With r2SCAN, we obtain for Ag(Si)⁰ in SrAgSi (P6₃/mmc) (24-atom cell) a DOS within ~0.4 eV of E_F of 0.528 states/eV per atom.